formula	space group	theory	result
HfNbPtS6	P3m1	vdW-DF3-opt2	unit cell volume 179.2 Å³; number of atoms in the cell 9; volume per atom 19.91 Å³
In2SnO4	Pbca	r2SCAN+rVV10	unit cell volume (56 atoms) 824.3 Å³; volume per atom 14.72 Å³
tetragonal NaCu2InTiSe4	P-42m, No. 111	PET-OMat-S (machine-learned potential)	unit cell volume 244.7 Å³; number of formula units Z 1
rhombohedral Y3InN4	R-3m, No. 166	SevenNet-0 (machine-learned potential)	unit cell volume (hexagonal axes) 345.8 Å³; number of formula units Z 3
orthorhombic MgZnO2	Pna2_1, No. 33	r²SCAN	unit cell volume 189.9 Å³; number of atoms in the cell 16
trigonal MgTiWO6	P-31c, No. 163	r²SCAN	unit cell volume (18 atoms) 197.6 Å³
cubic TiCu5	F-43m, No. 216	EAM (force field)	unit cell volume (24 atoms) 315.1 Å³
tetragonal CoCuAl2	P4/mmm, No. 123	GGA-PBEsol	unit cell volume (Z = 1) 48.31 Å³
monoclinic BaSr2Tl3S3Cl3	Cm, No. 8	r²SCAN	unit cell volume 776.1 Å³; number of atoms in the cell 24; volume per atom 32.34 Å³
monoclinic Cd2Hg2SeTe3	Cm, No. 8	Stillinger-Weber (force field)	unit cell volume 517.5 Å³; number of formula units Z 2
orthorhombic Zn3SeTe2	Imm2, No. 44	Stillinger-Weber (force field)	unit cell volume 317.4 Å³; number of formula units Z 2
trigonal LaSn2Ge2	P-3m1, No. 164	r²SCAN	unit cell volume 134.3 Å³; number of formula units Z 1; volume per atom 26.86 Å³